{"compound": "MoSiC2", "space_group": "P3m1", "method": "PET-OMat-S (machine-learned potential)", "cell volume V (4 atoms) [Å³]": 46.49, "volume per atom [Å³]": 11.62}